Computed values

PET-OMAD-S+D3(BJ) (machine-learned potential) gives AsCd₂PSe₆ (R3) a unit cell volume (hexagonal axes) of 687.2 Å³ and a number of atoms in the cell of 30.
DFT-LDA predicts that AuGa₃Sc₂ (P3m1) has a unit cell volume of 104.3 Å³ and a number of formula units Z of 1.